Simulation summary

At the r²SCAN level, a random alloy of Mg0.75Cu0.25O (space group Fm-3m) shows a mean abs. μ<sub>spin</sub> in Cu spheres of 0.66 μ_B.
At the r2SCAN+U level, a disordered solid solution of LaV<sub>0.875</sub>Ti<sub>0.125</sub>O<sub>3</sub> (space group Pnma, orthorhombic) shows a mean abs. μ<sub>spin</sub> in V spheres of 1.58 μ_B.
At the r²SCAN level, a disordered solid solution of Cu<sub>3</sub>As<sub>0.5</sub>Fe<sub>0.5</sub>S<sub>4</sub> (space group I-42m, tetragonal) shows a mean abs. μ<sub>spin</sub> in Cu spheres of 0.09 μ_B and a mean abs. μ<sub>spin</sub> in Fe spheres of 3.28 μ_B.
According to r²SCAN, a disordered solid solution of Co<sub>21</sub>Ga<sub>0.5</sub>Cr<sub>1.5</sub>B<sub>6</sub> (space group Fm-3m, cubic) has a mean abs. μ<sub>spin</sub> in Co spheres of 1.44 μ_B, a mean abs. μ<sub>spin</sub> in Cr spheres of 2.47 μ_B and a mean abs. μ<sub>spin</sub> in B spheres of 0.08 μ_B.
According to r²SCAN, a disordered solid solution of Ti<sub>0.5</sub>Fe<sub>0.5</sub>B (space group Pnma, orthorhombic) has a mean abs. μ<sub>spin</sub> in Ti spheres of 0.08 μ_B and a mean abs. μ<sub>spin</sub> in Fe spheres of 2.20 μ_B.
At the r²SCAN level, a disordered solid solution of Pb<sub>0.25</sub>Ir<sub>0.75</sub>O<sub>2</sub> (space group P4<sub>2</sub>/mnm, tetragonal) shows a mean abs. μ<sub>spin</sub> in Ir spheres of 0.17 μ_B.
According to r2SCAN+U, a disordered solid solution of (V<sub>0.75</sub>In<sub>0.25</sub>)<sub>2</sub>O<sub>3</sub> (space group C2/c, monoclinic) has a mean abs. μ<sub>spin</sub> in V spheres of 1.49 μ_B.
According to r²SCAN, a random alloy of Co2MnGe0.5Ga0.5 (space group Fm-3m) has a mean abs. μ<sub>spin</sub> in Co spheres of 0.94 μ_B, a mean abs. μ<sub>spin</sub> in Mn spheres of 3.05 μ_B, a mean abs. μ<sub>spin</sub> in Ga spheres of 0.07 μ_B and a mean abs. μ<sub>spin</sub> in Ge spheres of 0.05 μ_B.
According to r²SCAN, a disordered solid solution of Ru<sub>0.75</sub>Mn<sub>0.25</sub>Si (space group P2<sub>1</sub>3, cubic) has a mean abs. μ<sub>spin</sub> in Ru spheres of 0.11 μ_B and a mean abs. μ<sub>spin</sub> in Mn spheres of 2.59 μ_B.
At the r2SCAN+U level, a disordered solid solution of Ni<sub>0.083</sub>Ca<sub>0.917</sub>Nb<sub>2</sub>O<sub>6</sub> (space group Pbcn, orthorhombic) shows a mean abs. μ<sub>spin</sub> in Ni spheres of 1.72 μ_B.